Simulation summary

* orthorhombic Ag1 B1 Hg2 S4(010) surface (No. 31), terminated by 2 S over 2 Hg: r2SCAN surface relaxation Δz of the outer S atoms (relative to the slab center, outward positive) 0.13 Å